r²SCAN+rVV10 run on Ti7NbMo2Ni2 in I4mm finished: cell volume (24 atoms) = 366.8 Å³
PET-MAD-S 1.6 (machine-learned potential) run on Mg2LiInSe4 in Cm finished: volume of the unit cell = 421.2 Å³, number of atoms in the cell = 16
DFT (r2SCAN) run on Ba2C3 in C2/m finished: volume of the unit cell = 206.8 Å³, number of formula units Z = 2, volume per atom = 20.68 Å³
DFT (LDA) run on titanium(II) oxide (TiO) in P6_3/mmc finished: unit cell volume (4 atoms) = 36.41 Å³